DFT results

We ran DFT-r2SCAN on SrGa2GeN4 (space group P21) and found that its volume of the conventional unit cell is 1046 Å³ and its number of atoms in the cell is 80.
We ran SevenNet-0 (machine-learned potential) on S1 Sn3 Te2 (space group P3̄m1) and found that its conventional cell volume is 180.0 Å³ and its number of formula units Z is 1.
When sodium aurate (NaAuO₂) (space group Cmcm) is calculated with DFT-PBEsol, the unit cell volume is 237.8 Å³ and the number of formula units Z is 4.
We ran CAM-B3LYP on Ag1 As2 Ga3 Se2 (space group P4̄m2) and found that its volume of the conventional unit cell (8 atoms) is 193.0 Å³ and its volume per atom is 24.12 Å³.
We ran PBE+U on F8 Mn2 Sr1 (space group I422) and found that its cell volume is 345.0 Å³, its number of atoms in the cell is 22 and its volume per atom is 15.68 Å³.
When Cu1 Hf1 Te2 (space group P3m1) is calculated with DFT-r2SCAN, the unit cell volume is 101.1 Å³, the number of formula units Z is 1 and the volume per atom is 25.27 Å³.
We ran r²SCANh on Ga35 N36 Sc1 (space group P3m1) and found that its volume of the unit cell (Z = 1) is 818.6 Å³.
We ran TPSS on L11 PtAg (space group R3̄m) and found that its volume of the conventional unit cell (hexagonal axes, Z = 3) is 95.70 Å³.
We ran MACE-MPA-0 (machine-learned potential) on Au8 Cr1 (space group I4/mmm) and found that its volume of the unit cell (Z = 2) is 321.8 Å³.
We ran DFT-r2SCAN on Cd1 Na2 Sn1 Te4 (space group I4̄) and found that its unit cell volume is 613.9 Å³ and its number of formula units Z is 2.
We ran rMS-RPBEl on As1 Bi1 Cd1 (space group P3m1) and found that its unit-cell volume is 79.49 Å³ and its number of atoms in the cell is 3.
We ran r²SCAN+rVV10 on Cu1 Ga5 Te8 (space group P4̄2m) and found that its unit-cell volume is 415.9 Å³ and its number of formula units Z is 1.
We ran DFT-PBE on Bi2 Cl1 Dy1 O4 (space group P4/mmm) and found that its unit cell volume (8 atoms) is 138.6 Å³ and its volume per atom is 17.33 Å³.
We ran SevenNet-l3i5 (machine-learned potential) on Ca2 O2 Sb2 Se3 (space group C2/m) and found that its conventional cell volume is 416.1 Å³ and its number of formula units Z is 2.
We ran PET-MAD-S 1.6+D3(BJ) (machine-learned potential) on Mg3ZnSe4 (space group I-42m) and found that its unit cell volume is 399.7 Å³ and its number of atoms in the cell is 16.
When Sc1 Zn2 Zr1 (space group P4/mmm) is calculated with DFT-PBEsol, the unit cell volume (4 atoms) is 71.41 Å³.
We ran PBE0-1/3 on As1 O8 Sb1 Sr1 Zr1 (space group Cm) and found that its unit-cell volume (Z = 2) is 378.0 Å³.
We ran r²SCAN+rVV10 on NbRuWTe6 (space group Cm) and found that its unit cell volume is 479.2 Å³, its number of atoms in the cell is 18 and its volume per atom is 26.62 Å³.
We ran DFT-r2SCAN on Al6 Co1 Ir5 (space group Cmmm) and found that its cell volume is 315.8 Å³, its number of formula units Z is 2 and its volume per atom is 13.16 Å³.
We ran DFT (LDA) on Co3Al2Si (space group P-3m1) and found that its unit cell volume is 64.01 Å³ and its number of atoms in the cell is 6.
We ran DFT-PBEsol on Cd2 Pb1 Se4 Sn1 (space group Pmmm) and found that its unit-cell volume is 198.4 Å³, its number of formula units Z is 1 and its volume per atom is 24.80 Å³.
When La6 O2 Sn3 (space group I4/mmm) is calculated with DFT-r2SCAN, the unit-cell volume is 643.9 Å³, the number of formula units Z is 2 and the volume per atom is 29.27 Å³.
When Al1 Au1 Sr1 (space group Pnma) is calculated with DFT-PBEsol, the conventional cell volume (12 atoms) is 275.5 Å³.
We ran PET-OMat-S (machine-learned potential) on Ni1 Si3 Ta1 Zr1 (space group Amm2) and found that its unit cell volume (12 atoms) is 187.0 Å³.
When CsSc2PaS4 (space group P-6m2) is calculated with DFT-r2SCAN, the cell volume V (Z = 1) is 180.7 Å³.
When In1 Te2 (space group P3̄m1) is calculated with rev-vdW-DF2, the cell volume V (Z = 1) is 91.50 Å³.
We ran DFT-r2SCAN on Ba4 O1 P1 (space group P2/m) and found that its unit-cell volume is 246.9 Å³, its number of formula units Z is 1 and its volume per atom is 41.16 Å³.
We ran PET-OMAD-S (machine-learned potential) on Ge2 Sn1 Te3 (space group Cm) and found that its cell volume (Z = 2) is 331.2 Å³ and its volume per atom is 27.60 Å³.
We ran PET-OMat-S (machine-learned potential) on Ag1 I2 Tl1 (space group I4/mcm) and found that its unit-cell volume (Z = 4) is 570.1 Å³.
When Nb4Ga2C (space group F-43m) is calculated with DFT-r2SCAN, the volume of the conventional unit cell (112 atoms) is 1697 Å³.
We ran r²SCAN+U on Cr2O3 (space group P212121) and found that its unit cell volume (20 atoms) is 188.2 Å³.
We ran DFT-PBE on Ni2 Pt1 (space group P3̄m1) and found that its unit-cell volume is 38.53 Å³, its number of atoms in the cell is 3 and its volume per atom is 12.84 Å³.